Calculated properties

AgAlSeS in #9 / r2SCAN meta-GGA / refractive index for light polarized at θ = 15° from z and φ = 180° from x 2.330 / refractive index nb (E ∥ b) 2.408 / refractive index for light polarized at θ = 75° from z and φ = 0° from x 2.412
Zr3Ta3AlIr in #146, SL with (m, n) = (1, 1) / r2SCAN meta-GGA / crystallographic density Dx 11.58 g/cm3 / nearest-neighbor distance averaged over all atoms 2.676 Å / unit cell dimension a 7.492 Å / c 9.162 Å / average distance between Ir and its 12 nearest neighbours 2.949 Å / average distance between Al and its 12 nearest neighbours 2.972 Å